Sc3Se2O2 (C2/m)
functional: SevenNet-l3i5 (machine-learned potential)
lowest optical phonon at the zone centre (negative if imaginary): -83.32 cm⁻¹

Ba4SbCl5 (Immm), in the Ba4AsCl5 lattice
functional: r²SCAN
lowest optical phonon at the zone centre (negative if imaginary): 18.62 cm⁻¹
mean electronic relative permittivity: 3.825
long-wavelength refractive index (mean over directions): 1.956